{"compound": "Li4Al3Ge3O12I", "space_group": "P-43n, No. 218", "method": "r²SCAN", "remark": "signs depend on the cell's orientation", "ions' part of the Pockels coefficient (r41) [pm/V]": -0.28}
{"compound": "Y3Au2Al4", "space_group": "C2/m", "method": "r²SCAN", "permittivity at 633 nm (ε1)": -4.2, "permittivity at 633 nm (ε2)": 15}
{"compound": "Cu6PbWTe8", "space_group": "F-43m", "method": "SG4", "energy of formation [eV/atom]": -0.01}
{"compound": "Ge2TeS2", "space_group": "Cc, No. 9", "method": "PBEsol", "volume [Å³/atom]": 33.1}
{"compound": "Ga2Al3P2Sb3", "space_group": "R3m", "system": "at 6 GPa", "method": "PBEsol", "lowest optical phonon at the zone centre (negative if imaginary) [cm⁻¹]": 29.82}
{"compound": "NbNi6Sb", "space_group": "Pmm2, No. 25", "method": "r²SCAN", "plasma frequency [eV]": 3.37, "rms Fermi velocity [×10⁵ m/s]": 2.77, "resistivity times mean free path [×10⁻¹⁶ Ω m²]": 12.8, "lowest plasma frequency [eV]": 3.01, "highest plasma frequency [eV]": 3.82, "resistivity times mean free path along best axis [×10⁻¹⁶ Ω m²]": 10.4}
{"compound": "Ba3Ga10GeO20", "space_group": "C2/m, No. 12", "method": "r²SCAN", "electron mass (along b) [m_e]": 0.33, "electron mass (at 8° from the normal to the ab plane) [m_e]": 0.34, "electron mass (at 8° from a) [m_e]": 0.35}
{"compound": "GaAl3P2Sb2", "space_group": "P-4m2, No. 115", "system": "+1% uniaxial deformation along [001]", "method": "DSH", "calculated smallest direct gap [eV]": 1.587}
{"compound": "F-43m ZnS(110) on I41/amd TiO2(101)", "method": "r²SCAN+rVV10", "work of separation [J/m²]": 1.00, "shortest distance across [Å]": 1.99, "interface dipole [eV]": 0.307}
{"compound": "Sc8C3NS3", "space_group": "R-3m", "method": "r²SCAN", "permittivity at 633 nm (ε1)": 8.4, "permittivity at 633 nm (ε2)": 6.7}
{"compound": "calcium ferrite-type SrSc2O4", "system": "Zr substituting for Sc, multiplicity 4, Wyckoff letter c, fractional position 0.08, 0.25, 0.89", "method": "DD-RSH-CAM", "remark": "further charges may be stable", "transition level above valence band (+1/0) [eV]": 6.05, "transition level below conduction band (+1/0) [eV]": 0.48}
{"compound": "MnRuPtAl", "space_group": "F-43m, No. 216", "method": "r²SCAN", "volume [Å³/atom]": 13.8}
{"compound": "cubic KCoF3", "method": "r²SCAN+U", "energy of formation [eV/atom]": -2.69}
{"compound": "Co4Ni3", "space_group": "P63/m, No. 176", "method": "r²SCAN with spin–orbit coupling", "magnetic anisotropy constant [MJ/m³]": -0.11, "magnetic anisotropy energy [meV per magnetic atom]": -0.0069, "spin magnetisation [T]": 1.49}
{"compound": "Ba2ZnBiP", "space_group": "P21/m", "method": "r²SCAN with spin–orbit coupling", "remark": "The undoped crystal's own electrons and holes change the coefficient by 10 μV/K or more up to 10¹⁸ per cm³ at 600 K and up to 10¹⁹ at 900 K, and the second set's often at heavier doping and lower temperature too. Those values hang on the gap, and on giving electrons and holes the same relaxation time. r2SCAN usually makes a gap too narrow. HSE06 gives these bands a gap of 0.64 eV", "undoped Seebeck coefficient (best conducting, 300 K) [μV/K]": 564, "undoped Seebeck coefficient (best conducting, 600 K) [μV/K]": 285, "undoped Seebeck coefficient (best conducting, 900 K) [μV/K]": 188, "undoped Seebeck coefficient (second, 300 K) [μV/K]": -192, "undoped Seebeck coefficient (second, 600 K) [μV/K]": -101, "undoped Seebeck coefficient (second, 900 K) [μV/K]": -66}
{"compound": "Sc4Ni2ZnGa", "space_group": "R-3m, No. 166", "method": "r²SCAN", "absorption of a small sphere in water (400 to 700 nm) [μm²/μm³]": 15, "absorption of a small sphere in water (700 to 1350 nm) [μm²/μm³]": 13}
{"compound": "ordered W0.1875Mo0.8125", "space_group": "Amm2, No. 38", "system": "neutral Mo-on-W antisite (next to 7 Mo and 1 W), 32 atoms per supercell", "method": "PBEsol", "density of states within about 0.4 eV of the Fermi level [states/eV per atom]": 0.653}
{"compound": "Ca2PtAu3Ga4", "space_group": "P-4m2, No. 115", "method": "r²SCAN", "elastic constant (C11) [GPa]": 113, "elastic constant (C12) [GPa]": 64.0, "elastic constant (C13) [GPa]": 84.0, "elastic constant (C33) [GPa]": 140, "elastic constant (C44) [GPa]": 31.0, "elastic constant (C66) [GPa]": 16.5}
{"compound": "Ca3P2", "space_group": "P-3m1", "method": "r²SCAN+rVV10", "energy above hull [meV/atom]": 12, "cohesive energy [eV/atom]": 4.07, "density [g/cm³]": 2.31, "experiment": "Ca3P2 (phase not stated): density 2.51 g/cm³"}
{"compound": "AgAu3Zn4", "space_group": "R-3m, No. 166", "method": "r²SCAN", "interband ε2 (0.5 eV)": 86, "interband ε2 (0.75 eV)": 30, "interband ε2 (1 eV)": 12, "interband ε2 (1.25 eV)": 6.1, "interband ε2 (1.5 eV)": 4.1, "interband ε2 (2 eV)": 8.4}
{"compound": "Al2Sn(BO3)2F2", "space_group": "I41/amd, No. 141", "system": "B vacancy", "method": "HSE06", "remark": "further charges may be stable", "transition level below conduction band (+1/-1) [eV]": 4.24, "transition level above valence band (-1/-2) [eV]": 2.48, "transition level below conduction band (-1/-2) [eV]": 2.85, "transition level above valence band (-2/-3) [eV]": 3.49, "transition level below conduction band (-2/-3) [eV]": 1.84}
{"compound": "Ho4NiGa12", "space_group": "Im-3m, No. 229", "system": "(100) face, terminated by a half-occupied layer of Ga, with NiGa8 beneath", "method": "r²SCAN", "work function [eV]": 4.26}
{"compound": "K2Pb2Te3", "space_group": "Pnma, No. 62", "system": "(410) face", "method": "r²SCAN+rVV10", "surface energy [J/m2]": 0.35}
{"compound": "TlIn2PaBr8", "space_group": "P2/m, No. 10", "method": "r²SCAN+rVV10", "nearest neighbours (Pa–Br) [Å]": 2.69, "nearest neighbours (In–Br) [Å]": 2.93, "nearest neighbours (Tl–Br) [Å]": 3.23}
{"compound": "Sr2EuReO6", "space_group": "P21/c", "method": "r²SCAN", "magnetisation [T]": 0.65, "spin polarisation at Fermi level [%]": 100}
{"compound": "beta-Ga2O3", "space_group": "C2/m", "system": "N on O's site next to a vacancy of Ga", "method": "HSE06", "remark": "N_O–v_Ga(+1) can rearrange into a lower defect; N_O–v_Ga can rearrange into a lower defect", "metastable transition level above valence band (+2/+1) [eV]": 1.70, "metastable transition level below conduction band (+2/+1) [eV]": 2.49, "metastable transition level above valence band (+1/0) [eV]": 3.35, "metastable transition level below conduction band (+1/0) [eV]": 0.84}
{"compound": "TaNbIr2Sn2", "space_group": "Pm", "method": "r²SCAN", "nearest neighbours (Ta–Ir) [Å]": 2.67, "nearest neighbours (Ir–Sn) [Å]": 2.68, "nearest neighbours (Nb–Ir) [Å]": 2.69}
{"compound": "BiScIn2O6", "space_group": "R3, No. 146", "system": "for T = 300 K", "method": "r²SCAN", "lattice thermal conductivity [W/(m K)]": 4.3, "isotopically pure lattice thermal conductivity [W/(m K)]": 4.3, "lattice thermal conductivity in 100 nm grains [W/(m K)]": 2.6, "lattice thermal diffusivity [mm²/s]": 1.7, "isochoric heat capacity [MJ/(m³ K)]": 2.56, "heat capacity weighted anharmonic linewidth percent of frequency": 3.1}
{"compound": "LiLa2CuO2Se2", "space_group": "P-4m2, No. 115", "system": "constrained to the LiLa2CuO2S2 lattice", "method": "HSE06+BSE", "refractive index at 589 nm with excitons": 2.666}
{"compound": "Ca3NiSn4", "space_group": "Pmmn, No. 59", "method": "r²SCAN", "volume [Å³/atom]": 26.1}
{"compound": "hexagonal ZnO (10-10)/orthorhombic Ag3AsS4 (110)", "method": "r²SCAN+rVV10", "work of separation [J/m²]": 0.678, "shortest distance across [Å]": 2.23, "interface dipole [eV]": -0.122}
{"compound": "hexagonal Co (0001)/hexagonal CdS (0001)A", "method": "r²SCAN+rVV10", "shortest distance across [Å]": 2.12, "interface dipole [eV]": -0.0451}